Crystal & Symmetry & Method & Conventional cell volume (hexagonal axes, Z = 6) [Å³] & Volume per atom [Å³] \\
\hline
Na$_3$TaS$_4$ (sodium tetrathiotantalate) & R3c & GGA-PBE & 1149 & 23.93 \\